| Compound | Symmetry | System | Method | Remark | Result |
|---|---|---|---|---|---|
| ordered Sn0.25Ge0.75O2 | No. 5 | - | HISS | - | calculated widest gap near the Fermi level 6.125 eV; calculated gap between filled and empty levels 6.125 eV |
| ScZnRhO4 | No. 74 | Ru dopant on a Rh site, 1/4 substitution | r²SCAN | - | calculated widest gap near the Fermi level 0.445 eV; calculated gap between filled and empty levels 0.445 eV |
| NaAlP2S6 | No. 43 | Br dopant on a S site (site 2 of 3), 1/24 substitution | HSE | - | calculated widest gap near the Fermi level 1.346 eV; calculated gap between filled and empty levels 1.346 eV; net spin moment of the cell 1 μB; largest spin moment on one atom 0.230 μB |
| Ba2FeTaO6 | No. 225 | Sn dopant on a Fe site, 1/4 substitution | HSE | not the ground state; doubtful: the run may have ended in a false, metastable or unconverged electronic or spin state | calculated widest gap near the Fermi level 2.440 eV; calculated gap between filled and empty levels 0.000 eV |
| ordered HfS1.5Se0.5 | No. 156 | - | evGW0@PBEsol | - | calculated widest gap near the Fermi level 1.394 eV; calculated gap between filled and empty levels 1.394 eV |
| LiBaAs | No. 187 | Y dopant on a Ba site, 1/8 substitution | DD-RSH-CAM | - | calculated widest gap near the Fermi level 0.607 eV; calculated gap between filled and empty levels 0.358 eV; net spin moment of the cell 1 μB; largest spin moment on one atom 0.036 μB |
| Hg3Zn5S4Te4 | Pm | neutral Te vacancy (site 1 of 4), 32-atom cell | HSE | - | calculated widest gap near the Fermi level 0.503 eV; calculated gap between filled and empty levels 0.503 eV |
| NaAu3TiTe4 | No. 215 | Se dopant on a Te site, 1/16 substitution | HSE | - | calculated widest gap near the Fermi level 1.390 eV; calculated gap between filled and empty levels 1.390 eV |